Computed values

Formula  Space group  Functional  Distance to the next valence band [eV]
Cs2LiRhI6  P-3m1  r2SCAN+rVV10  0.12